Calculated properties

crystal; space group; method; result
Sr-Pt-Al compound Sr2PtAl; R3m; DFT (PBEsol); unit cell volume (hexagonal axes, 12 atoms) 394.1 Å³
Ti-V-Mn-Fe compound TiVMnFe; P4mm; SevenNet-l3i5 (machine-learned potential); "unit cell volume 50.14 Å³; number of atoms in the cell 4; volume per atom 12.54 Å³"